{"formula": "ThSe2(100) (Pnma)/CdZnTe2(001) (P-4m2) [zincblende (100)] stack", "xc": "r2SCAN+rVV10", "W_sep [J/m^2]": 0.31, "shortest distance across the interface [angstrom]": 2.61, "interface dipole (ID) [eV]": -0.09}
{"formula": "Tl2ZnSiTe4", "sg": "I-42m, No. 121", "case": "neutral Zn vacancy (VZn), cell size N_atoms = 32", "xc": "HSE06", "theoretical largest energy gap near the Fermi level [eV]": 0.920, "theoretical electronic gap between occupied and empty levels [eV]": 0.000}